DFT results

NaAlW2O8 in C2/c, at 300 K by DFT (r2SCAN) → size of cubic forces relative to harmonic forces in per cent for classical thermal motion 14, Γ_4ph as a percentage of Γ_total for heat-carrying phonons 23, percentage contribution of tunneling to thermal conductivity 25
Y3O3Se in R-3, at 600 K by DFT (r2SCAN) → size of cubic forces relative to harmonic forces in per cent for classical thermal motion 21, Γ_4ph as a percentage of Γ_total for heat-carrying phonons 5, percentage contribution of tunneling to thermal conductivity 8